First-principles data

GdSiBO₅ (#14) by r2SCAN → volume of the unit cell (Z = 4) 345.6 Å³, volume per atom 10.80 Å³
Sc₂SeS₂ (#71) by r2SCAN → volume of the unit cell (Z = 2) 228.3 Å³, volume per atom 22.83 Å³
Li₇CuGe₂ (#166) by PBE → volume of the unit cell (hexagonal axes, Z = 3) 440.1 Å³, volume per atom 14.67 Å³
NaCe₃Se₄ (#221) by r2SCAN+rVV10 → volume of the unit cell 215.1 Å³, number of formula units Z 1, volume per atom 26.89 Å³